| Compound | Symmetry | Method | Remark | Result |
|---|---|---|---|---|
| CuFe2Se4 | C2/m | HISS | doubtful: it relaxed to a cell whose proportions differ from the given one's by over 8% | volume of the unit cell 269.4 Å³; number of formula units Z 2 |
| rhombohedral LiTaS₂ | R3m | HSE06+D3 | - | volume of the unit cell (hexagonal axes) 174.6 Å³; number of atoms in the cell 12 |
| trigonal Hf₂TiC₃ | P3̄m1 | PBEsol | - | volume of the unit cell 68.79 Å³; number of atoms in the cell 6 |
| zincblende CuCl | F4̄3m | rSCAN | - | volume of the unit cell (Z = 4) 153.8 Å³ |
| monoclinic ordered Ga₁.₅Al₀.₅O₃ | Cm | GFN1-xTB (tight binding) | - | volume of the unit cell 222.2 Å³; number of atoms in the cell 20; volume per atom 11.11 Å³ |
| marcasite-type RuAs2 | Pnnm | r2SCAN | - | volume of the unit cell (Z = 2) 101.2 Å³ |
| orthorhombic Rh₂CuAl₃ | Cmmm | PET-OMat-S (machine-learned potential) | - | volume of the unit cell 162.0 Å³; number of formula units Z 2 |
| monoclinic ordered Zr₀.₅Ti₀.₅IrAs | Pm | r2SCAN | - | volume of the unit cell 435.4 Å³; number of atoms in the cell 24; volume per atom 18.14 Å³ |
| trigonal ZrTaAlC | P3̄m1 | SCAN+rVV10 | - | volume of the unit cell 124.3 Å³; number of formula units Z 2 |
| LaScIn6 | P4/mmm | r2SCAN | - | volume of the unit cell (8 atoms) 199.0 Å³ |
| tetragonal In₂GaAlTe₄ | I4̄2m | r2SCAN+rVV10 | - | volume of the unit cell 483.4 Å³; number of formula units Z 2 |
| MgHf2Ti | P4/mmm | HSE06 | - | volume of the unit cell 85.38 Å³; number of formula units Z 1; volume per atom 21.34 Å³ |
| LiTaO2 | P63/mmc | HSE06 | - | volume of the unit cell 75.60 Å³; number of formula units Z 2; volume per atom 9.450 Å³ |
| Mg4SnGeO8 | P3m1 | PBEsol | - | volume of the unit cell (14 atoms) 162.0 Å³; volume per atom 11.57 Å³ |
| orthorhombic YAl₂GaN₄ | Cmmm | PET-OMAD-S (machine-learned potential) | - | volume of the unit cell 163.3 Å³; number of atoms in the cell 16 |
| TiMnRu2 | P4/mmm | PBEsol | - | volume of the unit cell (4 atoms) 53.83 Å³; volume per atom 13.46 Å³ |
| rhombohedral Pb₃(AsO₄)Br₃ | R3m | HSE06+D3 | - | volume of the unit cell (hexagonal axes, Z = 3) 840.5 Å³ |
| SrSnTeO6 | P312 | HSE06 | - | volume of the unit cell 131.3 Å³; number of formula units Z 1 |
| rhombohedral Sc₂(CO₃)₃ | R32 | r2SCAN | - | volume of the unit cell (hexagonal axes, 42 atoms) 505.7 Å³; volume per atom 12.04 Å³ |
| monoclinic YMn₂AlZr₂N₆ | Cm | r2SCAN | - | volume of the unit cell 305.0 Å³; number of atoms in the cell 24 |
| protoenstatite (MgSiO₃) | - | r2SCAN | - | volume of the unit cell (Z = 8) 429.6 Å³ |
| tetragonal KPdSn₄ | I4/mcm | r2SCAN | - | volume of the unit cell 720.2 Å³; number of formula units Z 4; volume per atom 30.01 Å³ |
| Hf4BC3 | Pm-3m | MS2 | - | volume of the unit cell 100.8 Å³; number of formula units Z 1 |
| monoclinic C₃Si₅ | Pm | PET-OMAD-S (machine-learned potential) | - | volume of the unit cell 98.93 Å³; number of formula units Z 1 |